formula, symmetry, method, average atomic volume at the MLIP-relaxed geometry [Å^3/atom], formation energy E_f from a purely MLIP-based relaxation [eV per atom], energy above hull after MLIP-only relaxation [meV per atom]
cubic NaPtB, "P213, No. 198", "a learned potential, which relaxed it where DFT didn't", 15.82, -0.043, 201
hexagonal Zr3Nb2Ga3B, "P63/mcm, No. 193", "a learned potential, which relaxed it where DFT didn't", 16.97, -0.630, 27